Simulation summary

At the r2SCAN with HSE06 band edges level, RhBi on BAs(001) (remark: this method failed its lab check) shows a Schottky barrier height for electrons of 1.47 eV and a Schottky barrier height for holes of 0.29 eV. At the r2SCAN with HSE06 band edges level, iridium oxide on top of gallium phosphide (001) (remark: this method failed a lab check: a barrier's change between two contacts on one III–V crystal; this method failed a lab check: a barrier's change between two nitrides or other such compounds on Si or Ge) shows a Schottky barrier height for electrons of 1.46 eV and a Schottky barrier height for holes of 0.773 eV. According to r2SCAN+rVV10 with HSE06 band edges, Fm-3m Ca(110) on Cm ScAl3N4(010) [wurtzite (11-20)] (remark: this method failed a lab check: a barrier's change between two metals on one substrate) has a Schottky barrier height for electrons of 2.03 eV and a Schottky barrier height for holes of 3.01 eV. According to r2SCAN with HSE06 band edges, purple plague on top of aluminum antimonide (001) (remark: this method failed a lab check: a barrier's change between two contacts on one III–V crystal; this method failed a lab check: a barrier's change between two nitrides or other such compounds on Si or Ge) has a Schottky barrier height for electrons of 0.93 eV and a Schottky barrier height for holes of 0.64 eV. According to r2SCAN with HSE06 band edges, V3Ir on top of gallium nitride (10-10) (remark: this method failed its lab check) has a Schottky barrier height for electrons of 0.53 eV and a Schottky barrier height for holes of 2.63 eV. According to r2SCAN+rVV10 with HSE06 band edges, body-centered cubic tantalum(100) deposited on zinc-blende boron nitride (110) (remark: this method failed a lab check: a barrier's change between two metals on one substrate) has a Schottky barrier height for electrons of 3.00 eV and a Schottky barrier height for holes of 2.79 eV. At the r2SCAN with hybrid band edges level, the a-Sr0.6Hf0.4O1.4/SiGe heterojunction (remark: a learned potential made the glass; this method failed its lab check) shows a conduction-edge offset (insulator minus the semiconductor) of 1.91 eV and a valence-edge offset (barrier for holes from the semiconductor into the insulator) of 2.78 eV. At the r2SCAN+rVV10 with HSE06 band edges level, 1L α-In2Se3 (octahedral indium down)/hafnium nitride (100) (remark: the sheet didn't stay whole; this method failed a lab check: a barrier's change between two contacts, against spectra) shows a Schottky barrier height for electrons of -0.562 eV and a Schottky barrier height for holes of 2.10 eV. At the r2SCAN+rVV10 with HSE06 band edges level, orthorhombic copper germanium telluride (101) deposited on trigonal CaCd2As2(0001) (remark: this method failed a lab check: a barrier's change between two metals on one substrate) shows a Schottky barrier height for electrons of 0.44 eV and a Schottky barrier height for holes of 0.46 eV. According to r2SCAN with HSE06 band edges, molybdenum disilicide on top of 3C-SiC(001) (remark: this method failed its lab check) has a Schottky barrier height for electrons of 0.48 eV and a Schottky barrier height for holes of 1.74 eV. In experiments on MoSi2 on SiC (6H), the Schottky barrier for electrons is 1 eV ((0001) face, n-type, Si-face, as-deposited sputtered contact). At the r2SCAN with HSE06 band edges level, LaPt5 on top of aluminum phosphide (001) (remark: this method failed its lab check) shows a Schottky barrier height for electrons of 0.84 eV and a Schottky barrier height for holes of 1.42 eV. At the r2SCAN with HSE06 band edges level, lutetium on top of silicon(110) shows a Schottky barrier height for electrons of 0.47 eV and a Schottky barrier height for holes of 0.64 eV. According to r2SCAN+rVV10 with HSE06 band edges, α-Ti3SiC2(0001) deposited on orthorhombic barium carbonate (100) (remark: this method failed a lab check: a barrier's change between two metals on one substrate) has a Schottky barrier height for electrons of 2.01 eV and a Schottky barrier height for holes of 4.25 eV. At the r2SCAN+rVV10 with HSE06 band edges level, C2/c Pd5B2(100) on P42/mnm SnO2(101) (remark: this method failed a lab check: a barrier's change between two metals on one substrate) shows a Schottky barrier height for electrons of -0.252 eV and a Schottky barrier height for holes of 3.10 eV. At the r2SCAN+rVV10 with HSE06 band edges level, rhombohedral Ti5Al2C3(0001) deposited on rhombohedral cadmium cyanamide (01-12) (remark: this method failed a lab check: a barrier's change between two metals on one substrate) shows a Schottky barrier height for electrons of 1.54 eV and a Schottky barrier height for holes of 2.05 eV. According to r2SCAN+rVV10 with HSE06 band edges, cubic zirconium carbide (100) deposited on tetragonal barium orthoplumbate (001) (remark: this method failed a lab check: a barrier's change between two metals on one substrate) has a Schottky barrier height for electrons of -0.02 eV and a Schottky barrier height for holes of 2.43 eV. According to r2SCAN+rVV10 with HSE06 band edges, cubic TiW(100) [bcc (100)] deposited on silica(001) (P4_12_12) (remark: this method failed a lab check: a barrier's change between two metals on one substrate) has a Schottky barrier height for electrons of 2.99 eV and a Schottky barrier height for holes of 4.57 eV. According to r2SCAN with HSE06 band edges, Mg5Ga2 on 4H-SiC(000-1) (remark: this method failed its lab check) has a Schottky barrier height for electrons of 1.07 eV and a Schottky barrier height for holes of 2.06 eV. At the r2SCAN+rVV10 with HSE06 band edges level, 1L germanium selenide/aluminum(100) (remark: this method failed a lab check: a barrier's change between two contacts, against spectra) shows a Schottky barrier height for electrons of 0.784 eV and a Schottky barrier height for holes of 1.086 eV. According to r2SCAN+rVV10 with HSE06 band edges, P4/nmm Ta2Se(001) on I41/a CaWO4(001) (remark: this method failed a lab check: a barrier's change between two metals on one substrate) has a Schottky barrier height for electrons of 0.79 eV and a Schottky barrier height for holes of 4.79 eV. At the r2SCAN+rVV10 with HSE06 band edges level, monolayer ZrSe3 on Ru(11-20) (remark: the sheet didn't stay whole; this method failed a lab check: a barrier's change between two contacts, against spectra) shows a Schottky barrier height for electrons of 0.209 eV and a Schottky barrier height for holes of 1.015 eV. At the r2SCAN+rVV10 with HSE06 band edges level, hexagonal Ti3Se4(10-10) deposited on orthorhombic Sr2PdO3(001) (remark: this method failed a lab check: a barrier's change between two metals on one substrate) shows a Schottky barrier height for electrons of 0.44 eV and a Schottky barrier height for holes of 1.59 eV. According to r2SCAN with hybrid band edges, amorphous Hf0.5Y0.5O1.5N0.17 on 4H-SiC (remark: a learned potential made the glass; this method failed a lab check: barrier for electrons) has a conduction-edge offset (insulator minus the semiconductor) of 0.481 eV. According to r2SCAN+rVV10 with HSE06 band edges, cubic ruthenium aluminide (100) deposited on monoclinic boron carbide (010) (remark: this method failed a lab check: a barrier's change between two metals on one substrate) has a Schottky barrier height for electrons of 2.36 eV and a Schottky barrier height for holes of 1.42 eV. At the r2SCAN+rVV10 with HSE06 band edges level, Zr(0001) on AlF3(11−20) (rhombohedral trifluoride structure) (remark: the interface didn't stay intact) shows a Schottky barrier height for electrons of 2.89 eV. According to r2SCAN+rVV10 with HSE06 band edges, tantalum(110) in contact with lanthanum aluminate (11−20) has a Schottky barrier height for electrons of 1.15 eV. At the r2SCAN with hybrid band edges level, the a-AlO1.09N0.27/InGaAs2 heterojunction (remark: a learned potential made the glass; this method failed its lab check) shows a conduction-edge offset (insulator minus the semiconductor) of 2.731 eV and a valence-edge offset (barrier for holes from the semiconductor into the insulator) of 2.672 eV. According to r2SCAN+rVV10 with HSE06 band edges, monolayer ZrSe2 on Ti(10-11) (remark: the sheet didn't stay whole; this method failed a lab check: a barrier's change between two contacts, against spectra) has a Schottky barrier height for electrons of 0.374 eV and a Schottky barrier height for holes of 0.668 eV. According to r2SCAN with HSE06 band edges, tungsten carbide on top of boron arsenide (001) (remark: this method failed a lab check: a barrier's change between two contacts on one III–V crystal; this method failed a lab check: a barrier's change between two nitrides or other such compounds on Si or Ge) has a Schottky barrier height for electrons of 1.20 eV and a Schottky barrier height for holes of 0.564 eV. According to r2SCAN with HSE06 band edges, cobalt monosilicide on top of silicon(001), with segregated Ti (remark: this method failed its lab check) has a Schottky barrier height for electrons of 0.47 eV and a Schottky barrier height for holes of 0.65 eV. At the r2SCAN+rVV10 with HSE06 band edges level, hexagonal NdGa2(10-12) deposited on cubic strontium selenide (100) (remark: this method failed a lab check: a barrier's change between two metals on one substrate; 4f levels left out) shows a Schottky barrier height for electrons of 0.89 eV and a Schottky barrier height for holes of 2.05 eV. According to r2SCAN+rVV10 with HSE06 band edges, Ni(001) on LaScO3(100) (orthorhombic perovskite structure) has a Schottky barrier height for electrons of 2.17 eV.